Crystal & Symmetry & System & Functional & Remark & Mean electron effective mass [electron masses] \\
\hline
IrLi$_2$K$_2$O$_4$ & C2/m, no. 12 & - & DFT-r2SCAN & - & 1.70 \\
C$_4$H$_8$N$_{10}$O$_8$ & P$\bar{1}$, no. 2 & at 1 GPa & DFT (LDA) & doubtful & 4.24 \\
SrEuNiO2Br2 & I4mm & - & r²SCAN+U & - & 19.00 \\
Ni$_2$CaO$_4$ & P2/c, no. 13 & - & r²SCAN+U & - & 2.20 \\